1. Nb6GeSb in Pm-3, #200: DFT-LDA unit cell volume (8 atoms) 138.0 Å³
2. La4Pt3AuGe8 in Cm, #8: PET-MAD-S 1.6 (machine-learned potential) unit cell volume (32 atoms) 686.2 Å³, volume per atom 21.45 Å³
3. Ta6CuP2 in P-62m: r²SCAN unit cell volume (Z = 1) 142.0 Å³
4. KPb12MoS14 in P1: r²SCAN+rVV10 unit cell volume (Z = 1) 722.7 Å³
5. CdMnTe2 in Cm: GGA-PBEsol unit cell volume 251.5 Å³, number of formula units Z 2
6. Ge2SSe3 in Cm, #8: rVV10 unit cell volume (12 atoms) 342.7 Å³
7. Ti3NiAg2Al15 in Cm, #8: MACE-MPA-0 (machine-learned potential) unit cell volume 678.8 Å³, number of atoms in the cell 42, volume per atom 16.16 Å³
8. Na3Si17 in Fd-3m, #227: vdW-DF3-opt2 unit cell volume 3206 Å³, number of atoms in the cell 160
9. D022 TaPd3 in I4/mmm: r²SCAN unit cell volume (8 atoms) 121.4 Å³
10. Na2LiCa3Mg3Sb2PTe3 in P31m: r²SCAN unit cell volume 417.3 Å³, number of atoms in the cell 15, volume per atom 27.82 Å³
11. NpAu2Si2 in I4/mmm: r²SCAN unit cell volume (Z = 2) 188.1 Å³
12. NaInSTe in Cc, #9: sX-LDA unit cell volume 485.8 Å³, number of formula units Z 4